{"formula": "rhombohedral bismuth triiodide", "case": "Ni_{Bi} defect", "xc": "r2SCAN+rVV10 with HSE06 band edges", "transition level above valence band (+1/0) [eV]": 0.38, "transition level below conduction band (+1/0) [eV]": 2.70, "transition level above valence band (0/-1) [eV]": 0.65, "transition level below conduction band (0/-1) [eV]": 2.43, "transition level above valence band (-1/-2) [eV]": 2.60, "transition level below conduction band (-1/-2) [eV]": 0.48}
{"formula": "hexagonal La2O3", "sg": "P-3m1", "case": "N on O's site next to a vacancy of O", "xc": "PBE0", "remark": "the host may rearrange around N_O–v_O(+8); N_O–v_O(+8) may not be converged; N_O–v_O(+7) has rearranged away from the named sites; N_O–v_O(+7) may not be converged; a level of N_O–v_O may be missing", "transition level above valence band (+8/+7) [eV]": 0.91}
{"formula": "ZnBeSe2", "sg": "No. 122", "case": "Al_{Be} defect", "xc": "r2SCAN with HSE06 band edges", "transition level above valence band (+1/-1) [eV]": 3.10, "transition level below conduction band (+1/-1) [eV]": 0.51}
{"formula": "Bi25GaO39", "sg": "No. 1", "case": "Mg_{Ga} defect", "xc": "r2SCAN with HSE06 band edges", "remark": "further charges may be stable", "transition level above valence band (+2/-1) [eV]": 0.65, "transition level below conduction band (+2/-1) [eV]": 2.78}